Formula	Symmetry	System	Method	Remark	Computed bandgap [eV]
Ba3Zn5	C2/m	-	r2SCAN	-	0.0
Na3Mn3TaSe8 (sodium manganese tantalum selenide)	R-3m	-	HSE06	-	0.0
LaRuFeP2	I-4m2	-	HISS	-	0.0
Cd2ZnSeTe2	I-4m2	-	HSE06	-	1.5
CoCr2Te4 (cobalt chromium telluride)	C2/m	-	HSE12	-	0.0
Ca2Pd2Si (calcium palladium silicide)	C2/c	-	HSE06	-	0.0
Ta2RhSi2 (tantalum rhodium silicide)	P4/mbm	-	HSE06	-	0.0
Li4ZnN2 (lithium zinc nitride)	R-3m	-	TM	-	1.0
Ag4ZrTe4 (silver zirconium telluride)	I-42m	-	TASK	-	2.1
Na2GeTeO6	P-31c	-	an optimally tuned hybrid with spin-orbit coupling	-	6.3
Sr2Ca4P3At3	C2/m	-	WC	-	1.7
Cr2Rh3Pt4	C2/m	(001) surface, 15.3 Å film	vdW-DF-cx	not the ground state	0.0